Simulation summary

Compound & Space group & Method & Mean Bader atomic volume of strontium [Å^3] & Mean Bader atomic volume of platinum [Å^3] & Mean Bader atomic volume of silicon [Å^3] & Mean Bader atomic volume of phosphorus [Å^3] \\
\hline
Sr2Pt6SiP & R-3m & r²SCAN & 18.5 & 23.0 & 9.4 & 13.1 \\